We ran PBEsol on BNO4 (space group I-4) (remark: doubtful) and found that its orientationally averaged effective hole mass (harmonic average) is 2.604 m_e.